Calculated properties

1. CuGeAsS (space group R3m, no. 160), F dopant on a S site (F_S), in the growth that favours it most: r2SCAN with HSE06 band edges formation energy ΔE_f with the Fermi level at the center of the bandgap 0.96 eV
2. PtS (space group P42/m), Cl on S's site, in the growth that favours it most: r2SCAN with HSE06 band edges formation energy ΔE_f with the Fermi level at the center of the bandgap 1.29 eV
3. Ba2CaTe3 (space group P-3m1, no. 164), I dopant on a Te site (I_Te), site 2d at 1/3 2/3 0.86, in the growth that favours it most: r2SCAN+rVV10 with HSE06 band edges formation energy ΔE_f with the Fermi level at the center of the bandgap -0.86 eV
4. YCoO3 (yttrium orthocobaltite) (space group Pnma, no. 62), Co-on-Y antisite (Co_Y), in equilibrium with the phases into which the crystal would decompose: r2SCAN with HSE06 band edges (remark: further charges may be stable) formation energy ΔE_f with the Fermi level at the center of the bandgap 1.38 eV
5. YB3O6 (yttrium metaborate) (space group Ibam, no. 72), Dy dopant on an Y site (Dy_Y), in the growth that favours it most: r2SCAN with HSE06 band edges formation energy ΔE_f with the Fermi level at the center of the bandgap 0.31 eV
6. mullite-type Bi2Al4O9, missing Bi atom (v_Bi), in the growth that favours it most: r2SCAN with HSE06 band edges formation energy ΔE_f with the Fermi level at the center of the bandgap 3.26 eV
7. paralstonite barium calcium carbonate, Cl dopant on an O site (Cl_O), site 6g at 0.18 0.65 0.18, in the growth that favours it most: r2SCAN with HSE06 band edges formation energy ΔE_f with the Fermi level at the center of the bandgap 3.11 eV
8. Cs2Ac2ZrSe6 (space group C2/m, no. 12), Ba dopant on a Cs site (Ba_Cs), in the growth that favours it most: r2SCAN+rVV10 with HSE06 band edges (remark: further charges may be stable) formation energy ΔE_f with the Fermi level at the center of the bandgap 0.41 eV
9. Na2Ge3P3 (space group C2/m, no. 12), Si dopant on a P site (Si_P), site 4i at 0.37 0 0.44, in the growth that favours it most: r2SCAN with HSE06 band edges (remark: further charges may be stable) formation energy ΔE_f with the Fermi level at the center of the bandgap 0.87 eV
10. wurtzite ZnSe (space group P63mc), Li on Zn's site, in the growth that favours it most: r2SCAN with HSE06 band edges formation energy ΔE_f with the Fermi level at the center of the bandgap -0.08 eV
11. HfI4 (space group C2/c), Zr on Hf's site, in the growth that favours it most: r2SCAN+rVV10 with HSE06 band edges formation energy ΔE_f with the Fermi level at the center of the bandgap 0.21 eV
12. AgCd2AlTe4 (space group I-42m, no. 121), Si dopant on an Al site (Si_Al), in the growth that favours it most: r2SCAN+rVV10 with HSE06 band edges formation energy ΔE_f with the Fermi level at the center of the bandgap 0.63 eV
13. Na2CuH3 (space group Cmce, no. 64), H self-interstitial (H_i), in equilibrium with the phases into which the crystal would decompose: r2SCAN with HSE06 band edges formation energy ΔE_f with the Fermi level at the center of the bandgap 1.43 eV
14. tetragonal WO3 (space group P4/ncc), O vacancy, site 4c at 0.25 0.25 0.5, in the growth that favours it most: r2SCAN with HSE06 band edges (remark: further charges may be stable; The perfect crystal gains by a distortion that a defect or a carrier set off in the larger supercell, so it is probably unstable at 0 K, and these numbers are for the undistorted form) formation energy ΔE_f with the Fermi level at the center of the bandgap -2.22 eV
15. In4Se3 (tetraindium triselenide) (space group Pnnm, no. 58), Sb dopant on a Se site (Sb_Se), site 4g at 0.35 0.1 0, in the growth that favours it most: r2SCAN+rVV10 with HSE06 band edges formation energy ΔE_f with the Fermi level at the center of the bandgap 0.65 eV
16. TiS2 (titanium disulphide) (space group R-3m, no. 166), Ta dopant on a Ti site (Ta_Ti), in the growth that favours it most: r2SCAN+rVV10 with HSE06 band edges formation energy ΔE_f with the Fermi level at the center of the bandgap 0.12 eV
17. CuHg2InS4 (space group Pmn21, no. 31), In-on-Cu antisite (In_Cu), in the growth that favours it most: r2SCAN with HSE06 band edges (remark: further charges may be stable) formation energy ΔE_f with the Fermi level at the center of the bandgap -0.14 eV
18. CuAu-ordered GaAlN2, Si dopant on a Ga site (Si_Ga), in the growth that favours it most: r2SCAN with HSE06 band edges formation energy ΔE_f with the Fermi level at the center of the bandgap -0.45 eV
19. H-type lanthanum pyrosilicate (space group P-1, no. 2), Zr dopant on a La site (Zr_La), site 2i at 0.24 0.72 0.35, in the growth that favours it most: r2SCAN with HSE06 band edges (remark: further charges may be stable) formation energy ΔE_f with the Fermi level at the center of the bandgap 0.62 eV
20. Na8GeAs4 (space group Fd-3m, no. 227), Nd dopant on a Na site (Nd_Na), site 16c at 0 0 0, in the growth that favours it most: r2SCAN with HSE06 band edges (remark: further charges may be stable) formation energy ΔE_f with the Fermi level at the center of the bandgap 0.35 eV
21. Zn3BeTe4 (space group P-43m, no. 215), missing Zn atom (v_Zn), in the growth that favours it most: r2SCAN+rVV10 with HSE06 band edges (remark: further charges may be stable) formation energy ΔE_f with the Fermi level at the center of the bandgap -0.11 eV
22. Ca2P2S6 (space group P21/c), S vacancy, site 4e at 0.27 0.69 0.95, in the growth that favours it most: r2SCAN with HSE06 band edges (remark: further charges may be stable) formation energy ΔE_f with the Fermi level at the center of the bandgap 0.82 eV
23. Tl2GeSe3 (space group P-1, no. 2), interstitial H atom (H_i), in the growth that favours it most: r2SCAN+rVV10 with HSE06 band edges formation energy ΔE_f with the Fermi level at the center of the bandgap 1.36 eV
24. BaAu2P4 (space group Fddd), As on P's site, in the growth that favours it most: r2SCAN with HSE06 band edges formation energy ΔE_f with the Fermi level at the center of the bandgap 0.09 eV
25. Si (elemental silicon), Si self-interstitial (Si_i), in the growth that favours it most: r2SCAN with HSE06 band edges (remark: further charges may be stable) formation energy ΔE_f with the Fermi level at the center of the bandgap 3.86 eV
26. Mg2TeSe (space group P3m1, no. 156), Mg self-interstitial (Mg_i), in the growth that favours it most: r2SCAN+rVV10 with HSE06 band edges (remark: further charges may be stable) formation energy ΔE_f with the Fermi level at the center of the bandgap 0.55 eV
27. Mg2ZnTe3 (space group Cc), Zn on Te's site, site 4a at 0.38 0.08 0.14, in the growth that favours it most: r2SCAN+rVV10 with HSE06 band edges formation energy ΔE_f with the Fermi level at the center of the bandgap 2.96 eV
28. RuGa3 (space group P42/mnm, no. 136), Ge dopant on a Ga site (Ge_Ga), site 8j at 0.35 0.35 0.27, in the growth that favours it most: r2SCAN with HSE06 band edges (remark: further charges may be stable) formation energy ΔE_f with the Fermi level at the center of the bandgap 0.10 eV
29. Mg2HgTe3 (space group Cc), Mg vacancy, site 4a at 0.0 0.25 0.5, in the growth that favours it most: r2SCAN+rVV10 with HSE06 band edges (remark: further charges may be stable) formation energy ΔE_f with the Fermi level at the center of the bandgap 1.26 eV
30. KLaS2 (space group R-3m), N on S's site, in the growth that favours it most: r2SCAN+rVV10 with HSE06 band edges formation energy ΔE_f with the Fermi level at the center of the bandgap 1.19 eV
31. double perovskite Ba2ZnMoO6, Mo-on-Zn antisite (Mo_Zn), in the growth that favours it most: r2SCAN with HSE06 band edges formation energy ΔE_f with the Fermi level at the center of the bandgap -5.77 eV
32. Mg3MoN4 (space group Pmn21, no. 31), N-on-Mo antisite (N_Mo), in equilibrium with the phases into which the crystal would decompose: r2SCAN with HSE06 band edges formation energy ΔE_f with the Fermi level at the center of the bandgap 7.92 eV